Computed values

When zinc blende beryllium selenide is calculated with DFT-PBE, the unit-cell volume (Z = 4) is 139.4 Å³. When LiMg3P3O11 in Pnma is calculated with DFT-r2SCAN, the cell volume V is 794.9 Å³ and the number of atoms in the cell is 72. When ZrAgYS4 in Imma is calculated with PET-OMat-S (machine-learned potential), the unit cell volume (28 atoms) is 668.0 Å³. When Ru3Rh in Cmcm is calculated with DFT-PBE, the unit cell volume (16 atoms) is 221.0 Å³. We ran DFT-r2SCAN on AgRb5O2Te in P4/mmm and found that its unit-cell volume is 307.2 Å³, its number of formula units Z is 1 and its volume per atom is 34.13 Å³. We ran DFT-r2SCAN on Sn3Y5 in P63/mcm and found that its cell volume V (16 atoms) is 458.6 Å³. When PdW in P4/nmm is calculated with SCAN, the unit cell volume is 60.74 Å³ and the number of formula units Z is 2. When ordered Ga0.5Al0.5N in P63mc is calculated with r2SCAN+D3(BJ), the cell volume (8 atoms) is 83.16 Å³. We ran PET-MAD-S 1.6 (machine-learned potential) on L12 Ir3Ti in Pm-3m and found that its unit cell volume is 57.27 Å³ and its number of formula units Z is 1. When ZnAgY in P63/mmc is calculated with DFT-r2SCAN, the unit cell volume (6 atoms) is 125.9 Å³. When Ga2AgNaS4 in I-4 is calculated with vdW-DF3-opt2, the cell volume V is 355.9 Å³ and the number of atoms in the cell is 16. We ran r2SCAN+rVV10 on BaCa2As2O8 in R-3 and found that its unit-cell volume (hexagonal axes) is 519.5 Å³ and its number of atoms in the cell is 39. When Re4TlRb3Te10 in R3 is calculated with r2SCAN+rVV10, the unit cell volume (hexagonal axes, 162 atoms) is 5777 Å³. When CdSr2Sb2 in Cmc21 is calculated with SevenNet-l3i5 (machine-learned potential), the conventional cell volume (Z = 4) is 682.8 Å³ and the volume per atom is 34.14 Å³. We ran DFT-r2SCAN on InScZnS4 in Imma and found that its cell volume (28 atoms) is 591.6 Å³. We ran r2SCAN+U on NiBaO2 in I-42d and found that its conventional cell volume is 245.9 Å³ and its number of atoms in the cell is 16. When LiGeI3 in R3m is calculated with r2SCAN+D4, the unit cell volume (hexagonal axes) is 523.2 Å³ and the number of atoms in the cell is 15. When In5GaP3Sb3 in P3m1 is calculated with SevenNet-0 (machine-learned potential), the volume of the unit cell is 363.3 Å³ and the number of atoms in the cell is 12. When Zr3C in P6322 is calculated with DFT-PBE, the unit cell volume is 152.5 Å³, the number of atoms in the cell is 8 and the volume per atom is 19.06 Å³. We ran HSE06+D3 on ordered Al0.75Ga0.25GeSe in Pm and found that its conventional cell volume (12 atoms) is 291.0 Å³ and its volume per atom is 24.25 Å³. When ZrHf2N2 in P2/m is calculated with DFT-PBE, the conventional cell volume (10 atoms) is 140.9 Å³. We ran DFT-PBE on InGaAlP3 in Cm and found that its unit-cell volume is 270.6 Å³, its number of atoms in the cell is 12 and its volume per atom is 22.55 Å³. We ran r2SCANh on Mg3Al2Si3O12 in Ia-3d and found that its cell volume V is 1490 Å³ and its number of atoms in the cell is 160. When hafnium metal (Hf) in R-3m is calculated with DFT-r2SCAN, the cell volume V (hexagonal axes) is 202.0 Å³, the number of atoms in the cell is 9 and the volume per atom is 22.44 Å³.